Simulation summary

Be5 W1 (space group F-43m) / r2SCAN / average volume per atom: 9.4 Å³/atom
Ge7 Si1 (space group P-43m) / PET-OMAD-S (machine-learned potential) / modulus of rigidity (Hill average): 40.80 GPa / E_VRH: 101.8 GPa / frequency of the highest optical mode at Γ in the computed cell: 370.4 cm-1 / mixing energy relative to Ge and Si in the Fd-3m structure: 5.315 meV per atom / Voigt-Reuss-Hill Poisson ratio ν_VRH: 0.247 / Vickers hardness (empirical model): 6.161 GPa
Li1 Mn1 N2 Tb1 (space group P3m1) / r2SCAN / average volume per atom: 11.9 Å³/atom
orthorhombic CaCl2 (space group Pnnm), temperature: 300 / Boltzmann equation in PET-MAD, on a structure that the potential relaxed and DFT didn't / direction-averaged lattice thermal conductivity at 300 K from the phonon BTE with a machine-learning interatomic potential: 1.82 W m-1 K-1 / maximum directional lattice thermal conductivity κ_lat at T = 300 K (BTE with MLIP force constants): 1.94 W m-1 K-1 / lowest directional lattice thermal conductivity at 300 K from the Boltzmann transport equation with a machine-learning interatomic potential: 1.62 W m-1 K-1 / ratio of maximum to minimum directional lattice thermal conductivity at 300 K from the Boltzmann transport equation with a machine learning interatomic potential: 1.20 / isotropic average of κ_l at 300 K in the absence of isotopic disorder (MLFF-based Boltzmann transport calculation): 1.84 W m-1 K-1 / average fractional linewidth Γ/ω at T = 300 K from the phonon BTE with an ML potential: 4.9 % [expt.: thermal conductivity 0.04 W/(cm K)]
Na2 Se2 (space group P6_3/mmc) / HSE06 / computed minimum direct band gap: 1.41 eV
Al1 F8 Li1 Mg2 (space group Cmm2) / r2SCAN / density: 3.17 g/cm^3 / energy above the convex hull of competing phases: 14 meV per atom / cohesive energy: 5.04 eV/atom
Cl2 I1 La1 (space group P2_1/m) / DD-r2SCANH with spin-orbit coupling / excess of the smallest direct bandgap over the fundamental bandgap at the DD-r2SCANH level: 0.00 eV
As1 Cd1 Pd5 (space group P4/mmm) / r2SCAN+rVV10 / ΔE_f: -0.34 eV/atom
Ni1 Sc2 (space group I4/mcm) / r2SCAN / density: 4.34 g/cm^3 / energy above the convex hull of competing phases: 62 meV per atom / cohesive energy: 4.51 eV/atom / D(E_F): 1.17 per eV per atom
O5 Sb2 Si1 (space group Cmc2_1) / HSE06 / computed E_g: 4.28 eV
LiCdP (space group F-43m), on the lattice of LiZnP / PBEsol / wavenumber of the lowest-lying optical phonon at the Brillouin zone centre (negative if imaginary): 283.8 cm-1
CuInSe2, doped with 10^20.3 cm⁻³ Zn, grown at 950 °C with anion share 0.8 and copper share 0.8 / VASP (PBEsol) (remark: in holes, at the solubility limit) / log10 of the doping limit in cm⁻³: 20.91